Simulation summary

Within r2SCAN and r2SCAN+rVV10, WO2F2 in Pmc21 (remark: has imaginary modes) is found to have a highest polar longitudinal frequency of 1044 cm-1. Within r2SCAN, Sr5(BO3)3F in Pnma is found to have a highest polar longitudinal frequency of 1347 cm-1. InGa2Sb3 in Cc was studied in r2SCAN and r2SCAN+rVV10, where its highest polar longitudinal frequency equals 226 cm-1. Within r2SCAN and HSE06, BaNp(PO4)2 in C2/c is found to have a highest polar longitudinal frequency of 1147 cm-1. Within r2SCAN+U and HSE06, wilhelmkleinite (ZnFe2(AsO4)2(OH)2) is found to have a highest polar longitudinal frequency of 3513 cm-1. Within r2SCAN and HSE06, LaCuF6 in R-3 is found to have a highest polar longitudinal frequency of 587 cm-1. LiAgV2O4F4 in P2/c was studied in r2SCAN, where its highest polar longitudinal frequency equals 979 cm-1. LuPS4 in P21/c was studied in r2SCAN and r2SCAN+rVV10, where its highest polar longitudinal frequency equals 639 cm-1.